Computed values

Formula & Space group & Functional & Result \\
\hline
Hf$_{2}$PdPt$_{3}$ & Pmc2$_{1}$ & r2SCAN & cell volume V 201.7 Å³; number of formula units Z 2 \\
Zr2TaN3 & P-3m1 & PBE & cell volume V 69.81 Å³; number of formula units Z 1; volume per atom 11.63 Å³ \\
Mg$_{3}$VO$_{4}$ & I4/mmm & r²SCAN+U & volume of the unit cell 152.6 Å³; number of atoms in the cell 16 \\
Sn$_{7}$Si$_{9}$ & R3m & r2SCAN & unit cell volume (hexagonal axes) 1255 Å³; number of atoms in the cell 48; volume per atom 26.14 Å³ \\